Computed values

Compound	Space group	Functional	Unit cell volume [Å³]	Number of atoms in the cell
barium gadolinium indium telluride Ba₂GdInTe₅	Cmc2₁	r2SCAN+D4	1325	36
Cs4BiAsSb4	Fmm2	PET-MAD-S 1.6 (machine-learned potential)	1960	40